{"compound": "BCCo5Ga", "space_group": "Imm2, orthorhombic", "method": "r2SCAN meta-GGA", "remark": "doubtful", "unit cell volume (Z = 2) [Å³]": 155.3}
{"compound": "WPtSe4", "space_group": "P3m1", "method": "rVV10", "unit cell volume (Z = 1) [Å³]": 135.3}
{"compound": "NaCl-type BaTe", "method": "DFT (PBE)", "unit cell volume (Z = 4) [Å³]": 352.6}
{"compound": "Co3Cu4Ti3", "space_group": "P3m1, trigonal", "method": "EAM (force field)", "remark": "doubtful: it relaxed to a cell whose proportions differ from the given one's by over 8%", "unit cell volume (Z = 1) [Å³]": 135.9}
{"compound": "NiAgCo3", "space_group": "Cm", "method": "DFT (PBEsol)", "unit cell volume (Z = 2) [Å³]": 117.1, "volume per atom [Å³]": 11.71}
{"compound": "BaSe", "space_group": "P63/mmc, hexagonal", "method": "BEEF-vdW", "unit cell volume [Å³]": 148.8, "number of atoms in the cell": 4}
{"compound": "OSeSrZn", "space_group": "P63mc, hexagonal", "method": "r2SCAN meta-GGA", "unit cell volume [Å³]": 165.3, "number of formula units Z": 2}
{"compound": "SnGe5SSe5", "space_group": "Pm", "method": "r2SCAN meta-GGA", "unit cell volume [Å³]": 288.5, "number of atoms in the cell": 12}
{"compound": "Br2K4O", "space_group": "C2/m, monoclinic", "method": "r2SCAN+rVV10", "unit cell volume (14 atoms) [Å³]": 418.3}
{"compound": "AlAs2Ga3Sb2", "space_group": "Pmm2, orthorhombic", "method": "DFT-LDA", "unit cell volume [Å³]": 200.1, "number of formula units Z": 1}
{"compound": "Cs2NiO2", "space_group": "I4/mmm, tetragonal", "method": "r2SCAN meta-GGA", "unit cell volume (10 atoms) [Å³]": 262.9}
{"compound": "NiO3Pb", "space_group": "R3c, rhombohedral", "method": "r2SCAN+U", "unit cell volume (hexagonal axes, 30 atoms) [Å³]": 355.2}